DFT results

Sm4Si2O7S3 [I41/amd] by r²SCAN (remark: 4f levels left out) → calculated direct gap Eg^dir 3.04 eV
(100) ZnAuNi₂ surface [I4̄m2], 5.6 Å film by SevenNet-l3i5 (machine-learned potential) → E_surf 1.5 J m⁻²
Lu₂Eu₃Sb₃O₁₄ [R3̄m] by r²SCAN → total magnetic moment per atom 0.9 μB per atom
wurtsalt ZrZnN₂ by HSE06 → formation energy -1.0 eV atom⁻¹